{"compound": "LaCuZn", "space_group": "C2/m, No. 12", "method": "r²SCAN", "NN Cu–Cu separation [Å]": 2.61, "distance between the nearest copper and zinc atoms [Å]": 2.61, "distance between the nearest lanthanum and copper atoms [Å]": 2.94}
{"compound": "Cs₂ZnRu(CN)₆", "space_group": "Fm3̄m, No. 225", "method": "r²SCAN", "distance between the nearest carbon and nitrogen atoms [Å]": 1.17, "distance between the nearest ruthenium and carbon atoms [Å]": 2.01, "distance between the nearest zinc and nitrogen atoms [Å]": 2.12, "distance between the nearest cesium and nitrogen atoms [Å]": 3.79}